Simulation summary

FeCoPt in Imm2; r2SCAN + SOC; platinum orbital moment m_orb for S ∥ a: 0.092 μB; mL(Co) with spins along the c direction: 0.056 μB
As2Cr3Fe3Ge in P-62m, #189; r2SCAN + SOC; iron orbital moment m_orb for S ∥ a: 0.050 μB